Calculated properties

WTe3O12 (P2, No. 3) by r2SCAN (remark: without LO-TO splitting) -> highest Γ-point phonon frequency 912 1/cm